Computed values

At the PBE level, LaRe2SiC (space group Cmcm) shows a unit cell volume (Z = 4) of 331.6 Å³ and a volume per atom of 16.58 Å³.

According to rev-vdW-DF2, BiInS2 (space group P3m1, No. 156) has a cell volume (4 atoms) of 147.1 Å³.